Calculated properties

Ga₃Ni₂RuZr₃ (P-62m, no. 189) | r2SCAN | nearest neighbours (Ni–Ga) 2.57 Å | nearest neighbours (Ru–Ga) 2.60 Å | nearest neighbours (Zr–Ni) 2.74 Å